DFT results

AlPt2Si2 in C2/m; MACE-MPA-0 (machine-learned potential); unit cell volume (10 atoms) 162.0 Å³
Bi2Sb2Se3S3 in Cm; PBE+D3(BJ); volume of the unit cell (20 atoms) 516.7 Å³; volume per atom 25.83 Å³
strontium copper chromium fluoride SrCuCrF6 in P-1; r2SCAN+U; unit cell volume (36 atoms) 475.6 Å³; volume per atom 13.21 Å³
Sn2Pb2Se3Te in Pmmm; DFT (PBEsol); unit cell volume 228.5 Å³; number of formula units Z 1
K2SnP2 in Ibam; DFT (PBE); volume of the conventional unit cell 646.4 Å³; number of atoms in the cell 20; volume per atom 32.32 Å³
intermetallic TcAl6 in Cmcm; r2SCAN meta-GGA; cell volume V (28 atoms) 444.9 Å³
tungsten titanium carbide WTiC2 in R-3m; LAK; volume of the conventional unit cell (hexagonal axes, Z = 3) 124.4 Å³
Bi3SbS6 in P21/m; HSE06 hybrid DFT; volume of the conventional unit cell 520.0 Å³; number of atoms in the cell 20
copper aluminum telluride CuAlTe2 in I-42d; PBEsol+U; unit cell volume (Z = 4) 432.9 Å³
BiSbTe2Br2 in Pm; MACE-MPA-0+D3(BJ) (machine-learned potential); conventional cell volume 205.4 Å³; number of formula units Z 1; volume per atom 34.23 Å³
TiKF2Cl2 in P4/mmm; r2SCAN meta-GGA; unit cell volume (6 atoms) 126.3 Å³
Ti6PdSn2 in P-62m; DFT (PBEsol); cell volume V (Z = 1) 158.4 Å³
intermetallic TaVMoOs in P4/nmm; r2SCAN meta-GGA; unit cell volume 120.7 Å³; number of atoms in the cell 8
intermetallic CaPtAl3 in Fmm2; PET-OMAD-S (machine-learned potential); volume of the conventional unit cell (Z = 4) 386.5 Å³; volume per atom 19.32 Å³
Al2SiSe in R-3m; MACE-MPA-0 (machine-learned potential); unit cell volume (hexagonal axes, 12 atoms) 215.9 Å³
β-PdH; rVV10; unit cell volume 72.48 Å³; number of formula units Z 4
intermetallic Ir6Cu3MgZn2 in Cmm2; SOGGA; unit cell volume (24 atoms) 323.2 Å³; volume per atom 13.47 Å³
Y2PoTe in P4/mmm; r2SCAN meta-GGA; volume of the conventional unit cell (Z = 1) 122.2 Å³
Mo3Mn3Si2 in R32; r2SCAN meta-GGA; volume of the conventional unit cell (hexagonal axes) 322.8 Å³; number of atoms in the cell 24; volume per atom 13.45 Å³
alpha′-Ag3In in Pm-3m; AM05; conventional cell volume 72.48 Å³; number of atoms in the cell 4
cesium silver gold oxide Cs6AgAuO2 in P-6m2; DFT (PBEsol); conventional cell volume (Z = 1) 371.9 Å³
Ti2MoGa in P4/mmm; HSE06 hybrid DFT; unit cell volume 62.89 Å³; number of atoms in the cell 4; volume per atom 15.72 Å³
praseodymium platinum antimonide PrPtSb in P63mc; r2SCAN meta-GGA; conventional cell volume (Z = 2) 149.1 Å³
TaNi3B4 in P63/m; DFT (PBE); unit-cell volume (Z = 2) 145.0 Å³
low-temperature CrI3; r2SCAN+rVV10; unit-cell volume (hexagonal axes) 818.5 Å³; number of atoms in the cell 24; volume per atom 34.10 Å³
platinum tungsten selenide PtWSe4 in R-3m; rev-vdW-DF2; unit cell volume (hexagonal axes, 18 atoms) 394.6 Å³
chromium nickel carbide CrNiC in Pbcm; r2SCAN meta-GGA; conventional cell volume (Z = 4) 112.8 Å³
niobium tungsten oxide Nb3WO8 in Cmmm; DFT (PBEsol); unit cell volume (24 atoms) 275.8 Å³
BaZrO2I2 in P4mm; SevenNet-0+D3(BJ) (machine-learned potential); conventional cell volume (6 atoms) 144.0 Å³
InB5N6 in Cm; DFT (PBEsol); cell volume V (24 atoms) 187.2 Å³
cesium bismuth telluride CsBiTe4 in P4/nbm; r2SCAN+rVV10; cell volume 461.8 Å³; number of atoms in the cell 12
wurtzite AlP; HSE06 hybrid DFT; volume of the unit cell 82.20 Å³; number of formula units Z 2